Calculations on Ti2Ni4P3 (space group Amm2) with DFT (PBEsol) yield a unit cell volume (18 atoms) of 210.4 Å³.

Calculations on scheelite-type hafnium silicate (space group I41/a) with r2SCAN meta-GGA yield a unit cell volume (24 atoms) of 233.0 Å³.

Calculations on CoNi3Cu4 (space group R3m) with DFT (PBEsol) yield a unit cell volume (hexagonal axes) of 259.2 Å³ and a number of formula units Z of 3.

With DFT (PBEsol), we obtain for K2TlAlBr6 (space group Fm-3m) a unit cell volume (Z = 4) of 1367 Å³.

With r2SCAN meta-GGA, we obtain for LiAc2PdO6 (space group P21/c) a unit cell volume of 251.6 Å³ and a number of formula units Z of 2.

With PET-OMat-S (machine-learned potential), we obtain for ordered SnSe0.2Te0.8 (space group R-3m) a unit cell volume (hexagonal axes) of 953.2 Å³ and a number of atoms in the cell of 30.

Calculations on InAlO3 (space group C2/m) with SevenNet-0+D3(BJ) (machine-learned potential) yield a unit cell volume of 239.8 Å³ and a number of atoms in the cell of 20.

Calculations on TaCu5 (space group P-62m) with r2SCAN meta-GGA yield a unit cell volume (6 atoms) of 75.56 Å³.

With DFT (PBEsol), we obtain for Au7Cu2 (space group C2/m) a unit cell volume (18 atoms) of 285.5 Å³.

Calculations on Zn2PbAs3 (space group Cm) with DFT (PBEsol) (remark: doubtful: it relaxed to a cell whose proportions differ from the given one's by over 8%) yield a unit cell volume (Z = 2) of 295.3 Å³.

Calculations on Cd2SCl2 (space group P-3m1) with DFT-LDA yield a unit cell volume of 107.2 Å³ and a number of atoms in the cell of 5.

Calculations on RbZnAs (space group P-6m2) with r2SCAN meta-GGA yield a unit cell volume (Z = 1) of 85.08 Å³.

With r2SCAN+rVV10, we obtain for EuYbI4 (space group P2/m) a unit cell volume (Z = 1) of 247.3 Å³.

With r2SCAN+D3(BJ), we obtain for ordered TiWS0.5Se3.5 (space group P3m1) a unit cell volume of 250.6 Å³, a number of atoms in the cell of 12 and a volume per atom of 20.88 Å³.

With optB88-vdW, we obtain for RbTlO2 (space group R-3m) a unit cell volume (hexagonal axes, 12 atoms) of 209.6 Å³.

Calculations on Ba4SbTe2I (space group Fmmm) with r2SCAN meta-GGA yield a unit cell volume (32 atoms) of 1431 Å³.

Calculations on NiCu2In4Sn2 (space group P-3m1) with DFT (PBEsol) yield a unit cell volume (9 atoms) of 182.3 Å³.

Calculations on Cr3Ga (space group P4/mmm) with r2SCAN meta-GGA yield a unit cell volume of 54.32 Å³ and a number of atoms in the cell of 4.

Calculations on Al2NbO5 (space group Pnnm) with r2SCAN meta-GGA yield a unit cell volume of 390.1 Å³, a number of atoms in the cell of 32 and a volume per atom of 12.19 Å³.

With DFT (PBEsol), we obtain for zinc-blende cadmium sulphide a unit cell volume of 198.6 Å³ and a number of formula units Z of 4.

With optB88-vdW, we obtain for CrGe2 (space group Fmmm) a unit cell volume (Z = 4) of 172.4 Å³.

With r2SCAN meta-GGA, we obtain for GaAl2NAs2 (space group Imm2) a unit cell volume (12 atoms) of 217.6 Å³ and a volume per atom of 18.13 Å³.

Calculations on Co4Cu3PtNi6 (space group P1) with MACE-MPA-0 (machine-learned potential) yield a unit cell volume of 162.3 Å³ and a number of formula units Z of 1.

With AM05, we obtain for CsRbNa2Cd2O4 (space group C2) a unit cell volume of 375.8 Å³ and a number of formula units Z of 2.